crystal, space group, theory, result
Ni₂Ca₃O₅, "Cmmm, no. 65", PET-OMat-S (machine-learned potential), unit cell volume (Z = 2) 243.9 Å³
NbTa₄CrB₆, "P2/m, no. 10", r2SCAN meta-GGA, unit cell volume (12 atoms) 138.8 Å³
ordered Ga₀.₂Al₀.₈N, "I4/m, no. 87", r2SCAN meta-GGA, volume of the conventional unit cell (20 atoms) 169.2 Å³
Ga₄RhRu₂La, "R3̄m, no. 166", r2SCAN meta-GGA, "cell volume V (hexagonal axes, Z = 3) 415.2 Å³; volume per atom 17.30 Å³"
C15 Co₂Ta, "Fd3̄m, no. 227", GGA-PBE, unit-cell volume (24 atoms) 303.2 Å³
AcBi₂O₄I, "P4/mmm, no. 123", r2SCAN+rVV10, conventional cell volume 159.7 Å³; number of formula units Z 1
GaSbSeTe₂, "Imm2, no. 44", MACE-MPA-0 (machine-learned potential), unit cell volume 562.5 Å³; number of formula units Z 4
Si₃C₂Ge, "P3m1, no. 156", GFN1-xTB (tight binding), volume of the conventional unit cell 183.4 Å³; number of formula units Z 2